Simulation summary

## Sr2MgMoO6 (space group I4/m), Mo on Mg's site
r²SCAN with HSE06 band edges results
remark: further charges may be stable
emission FWHM at room temperature for hole capture in charge state +3: 0.72 eV

## Cu2FeGeS4 (space group I-42m), at 600 K
r2SCAN results
100 × F$_{cubic}$/F$_{harmonic}$ at classical thermal displacements: 29
100 × τ$_{4ph}$⁻¹/τ$_{total}$⁻¹ for heat-carrying modes: 23
percentage of κ$_{lat}$ carried by phonon coherences: 5

## HgCdTe$_2$(001) [zincblende (100)]/AgI(100) stack
r²SCAN+rVV10 results
remark: not checked against measurements
VBM of the film relative to the substrate: 0.07 eV
CBM of the film relative to the substrate: -1.43 eV

## Hf3 Sn1 (space group #223)
rev-vdW-DF2 results
lowest optical phonon frequency at Γ (imaginary shown as negative): 68.52 cm^-1

## Ga5 Ge1 Ni3 (space group #156), spin-orbit: if heavy
linear response in r²SCAN results
electron-phonon interaction constant λ: 0.41

## InAl2B28 (space group P1)
r2SCAN results
smallest boron–boron separation d$_{min}$: 1.73 Å
shortest Al–B bond length: 2.06 Å
shortest In–B bond length: 2.37 Å

## Ca3 In1 P3 (space group #62), valence-band holes
HSE06 + SOC results
(PF/τ)_max (300 K): 6.0 ×10¹⁰ W/(m K² s)
(PF/τ)_max (600 K): 14 ×10¹⁰ W/(m K² s)
(PF/τ)_max (900 K): 21 ×10¹⁰ W/(m K² s)

## TbMg(111) on a ScBO$_3$(10$\bar{1}$1) substrate
r²SCAN+rVV10 results
d$_{min}$ (film–substrate): 2.12 Å
potential step due to the interface dipole: 0.43 eV

## La1 Pd1 Sc1 Te3 (space group #11)
r²SCAN + SOC results
remark: The undoped crystal's own electrons and holes change the coefficient by 10 μV/K or more up to 10²⁰ per cm³ at 300 K, up to 10²⁰ at 600 K and up to 10²⁰ at 900 K, and the second set's often at heavier doping and lower temperature too. Those values, of which some even have their sign reversed, hang on the overlap, and on giving electrons and holes the same relaxation time. r2SCAN can close a real gap. HSE06 gives these bands no gap
intrinsic conductivity per relaxation time σ/τ at room temperature along the least conductive axis: 3.2 ×10¹⁸ per Ω m s
intrinsic conductivity per relaxation time σ/τ at 600 K along the least conductive axis: 3.2 ×10¹⁸ per Ω m s
intrinsic conductivity per relaxation time σ/τ at 900 K along the least conductive axis: 3.2 ×10¹⁸ per Ω m s

## Co1 Er6 Te2 (space group #38)
r²SCAN+rVV10 results
total magnetic moment without the 4f contribution: 0.00 μB per formula unit

## Ti$_4$GaC$_3$ MAX phase
r2SCAN results
A({0001})/A$_{total}$ from the Wulff construction: 24 %

## GaAs/Zn0.5Mg0.5S0.875Se0.125 on GaAs(110)
HSE06 + SOC results
VBM of the first layer relative to the second layer: 1.85 eV
calculated band gap E$_g$ of the first layer: 1.30 eV
calculated band gap E$_g$ of the second layer: 3.45 eV